At the r²SCAN + SOC level, tetragonal Ra$_{3}$Zr$_{2}$S$_{7}$ (I4/mmm) shows a spin splitting of the valence band of 0.00 meV, a linear spin-splitting coefficient for holes of 0.00 eV Å, a magnitude of the conduction-band spin splitting of 0.00 meV and a k-linear conduction-band spin-splitting coefficient of 0.00 eV Å. At the r²SCAN + SOC level, monoclinic C$_{10}$H$_{6}$N$_{2}$O$_{6}$Re$_{2}$ (P2$_{1}$/m) shows a spin splitting of the valence band of 0.00 meV, a linear spin-splitting coefficient for holes of 0.00 eV Å, a magnitude of the conduction-band spin splitting of 0.00 meV and a k-linear conduction-band spin-splitting coefficient of 0.00 eV Å. According to r²SCAN + SOC, monoclinic Sr$_{5}$Ga$_{6}$O$_{14}$ (P2$_{1}$/c) has a spin splitting of the valence band of 0.00 meV, a linear spin-splitting coefficient for holes of 0.00 eV Å, a magnitude of the conduction-band spin splitting of 0.00 meV and a k-linear conduction-band spin-splitting coefficient of 0.00 eV Å. According to r²SCAN + SOC, cubic Rb$_{2}$SrCdF$_{6}$ (Fm$\bar{3}$m) has a spin splitting of the valence band of 0.00 meV, a linear spin-splitting coefficient for holes of 0.00 eV Å, a magnitude of the conduction-band spin splitting of 0.00 meV and a k-linear conduction-band spin-splitting coefficient of 0.00 eV Å. According to r²SCAN + SOC, monoclinic Zr$_{2}$O(AsO$_{4}$)$_{2}$ (C2/m) has a spin splitting of the valence band of 0.00 meV, a linear spin-splitting coefficient for holes of 0.00 eV Å, a magnitude of the conduction-band spin splitting of 0.00 meV and a k-linear conduction-band spin-splitting coefficient of 0.00 eV Å. At the r²SCAN + SOC level, monoclinic K$_{3}$Na$_{2}$ReO$_{6}$ (C2/m) shows a spin splitting of the valence band of 0.00 meV, a linear spin-splitting coefficient for holes of 0.00 eV Å, a magnitude of the conduction-band spin splitting of 0.00 meV and a k-linear conduction-band spin-splitting coefficient of 0.00 eV Å. At the r²SCAN + SOC level, orthorhombic Rb$_{2}$Mg$_{3}$GeP$_{4}$ (C222) shows a spin splitting of the valence band of 5 meV and a magnitude of the conduction-band spin splitting of 6 meV. At the r²SCAN + SOC level, cubic CsWF$_{7}$ (Pa$\bar{3}$) shows a spin splitting of the valence band of 0.00 meV, a linear spin-splitting coefficient for holes of 0.00 eV Å, a magnitude of the conduction-band spin splitting of 0.00 meV and a k-linear conduction-band spin-splitting coefficient of 0.00 eV Å. At the r²SCAN + SOC level, monoclinic CaY$_{4}$S$_{7}$ (Cm) shows a spin splitting of the valence band of 0.00 meV and a magnitude of the conduction-band spin splitting of 0.00 meV. According to r²SCAN + SOC, tetragonal RaHAt (P4/nmm) has a spin splitting of the valence band of 0.00 meV, a linear spin-splitting coefficient for holes of 0.00 eV Å, a magnitude of the conduction-band spin splitting of 0.00 meV and a k-linear conduction-band spin-splitting coefficient of 0.00 eV Å. At the r²SCAN + SOC level, triclinic C$_{24}$H$_{32}$N$_{2}$O$_{4}$ (P$\bar{1}$) shows a spin splitting of the valence band of 0.00 meV, a linear spin-splitting coefficient for holes of 0.00 eV Å, a magnitude of the conduction-band spin splitting of 0.00 meV and a k-linear conduction-band spin-splitting coefficient of 0.00 eV Å. According to r²SCAN + SOC, rhombohedral Tl$_{6}$WO$_{12}$ (R$\bar{3}$) has a spin splitting of the valence band of 0.00 meV, a linear spin-splitting coefficient for holes of 0.00 eV Å, a magnitude of the conduction-band spin splitting of 0.00 meV and a k-linear conduction-band spin-splitting coefficient of 0.00 eV Å. At the r²SCAN + SOC level, rhombohedral La$_{2}$H$_{4}$Se (R$\bar{3}$m) shows a spin splitting of the valence band of 0.00 meV, a linear spin-splitting coefficient for holes of 0.00 eV Å, a magnitude of the conduction-band spin splitting of 0.00 meV and a k-linear conduction-band spin-splitting coefficient of 0.00 eV Å. At the r²SCAN + SOC level, cubic Zr(BH$_{4}$)$_{4}$ (P$\bar{4}$3m) shows a spin splitting of the valence band of 0.00 meV and a magnitude of the conduction-band spin splitting of 0.00 meV. At the r²SCAN + SOC level, trigonal CaPbCdCl$_{6}$ (P$\bar{3}$1c) shows a spin splitting of the valence band of 0.00 meV, a linear spin-splitting coefficient for holes of 0.00 eV Å, a magnitude of the conduction-band spin splitting of 0.00 meV and a k-linear conduction-band spin-splitting coefficient of 0.00 eV Å. At the r²SCAN + SOC level, monoclinic Be(IO$_{3}$)$_{2}$ (C2/c) shows a spin splitting of the valence band of 0.00 meV, a linear spin-splitting coefficient for holes of 0.00 eV Å, a magnitude of the conduction-band spin splitting of 0.00 meV and a k-linear conduction-band spin-splitting coefficient of 0.00 eV Å. At the r²SCAN + SOC level, orthorhombic C$_{6}$H$_{5}$BrN$_{2}$O$_{2}$ (Pna2$_{1}$) shows a spin splitting of the valence band of 1 meV and a magnitude of the conduction-band spin splitting of 0.00 meV. At the r²SCAN + SOC level, triclinic Lu(ClO$_{4}$)$_{3}$·3H$_{2}$O (P$\bar{1}$) shows a spin splitting of the valence band of 0.00 meV, a linear spin-splitting coefficient for holes of 0.00 eV Å, a magnitude of the conduction-band spin splitting of 0.00 meV and a k-linear conduction-band spin-splitting coefficient of 0.00 eV Å. According to r²SCAN + SOC, monoclinic KPO$_{3}$NH$_{3}$ (P2$_{1}$/c) has a spin splitting of the valence band of 0.00 meV, a linear spin-splitting coefficient for holes of 0.00 eV Å, a magnitude of the conduction-band spin splitting of 0.00 meV and a k-linear conduction-band spin-splitting coefficient of 0.00 eV Å. At the r²SCAN + SOC level, monoclinic KNbOBr$_{4}$ (C2) shows a spin splitting of the valence band of 41 meV, a magnitude of the conduction-band spin splitting of 14 meV and a k-linear conduction-band spin-splitting coefficient of 0.06 eV Å. At the r²SCAN + SOC level, kukharenkoite-(La) (Ba$_{2}$La(CO$_{3}$)$_{3}$F) shows a spin splitting of the valence band of 0.00 meV, a linear spin-splitting coefficient for holes of 0.00 eV Å, a magnitude of the conduction-band spin splitting of 0.00 meV and a k-linear conduction-band spin-splitting coefficient of 0.00 eV Å. According to r²SCAN + SOC, orthorhombic Ag$_{2}$ZnF$_{4}$ (Pbam) has a spin splitting of the valence band of 0.00 meV, a linear spin-splitting coefficient for holes of 0.00 eV Å, a magnitude of the conduction-band spin splitting of 0.00 meV and a k-linear conduction-band spin-splitting coefficient of 0.00 eV Å. At the r²SCAN + SOC level, monoclinic Pb$_{2}$Cd$_{3}$(SeO$_{3}$)$_{4}$I$_{2}$ (P2/c) shows a spin splitting of the valence band of 0.00 meV, a linear spin-splitting coefficient for holes of 0.00 eV Å, a magnitude of the conduction-band spin splitting of 0.00 meV and a k-linear conduction-band spin-splitting coefficient of 0.00 eV Å. At the r²SCAN + SOC level, tetragonal Na$_{2}$GaAlSe$_{4}$ (I$\bar{4}$) shows a spin splitting of the valence band of 8 meV, a linear spin-splitting coefficient for holes of 0.14 eV Å and a magnitude of the conduction-band spin splitting of 0.00 meV.